Computed values

HfCrTe₄ (space group P2/m) / r2SCAN+rVV10 / DOS(EF) 0.36 per eV per atom
Pd₅TaMg₄ (space group P4/mmm) / r2SCAN meta-GGA / DOS(EF) 0.36 per eV per atom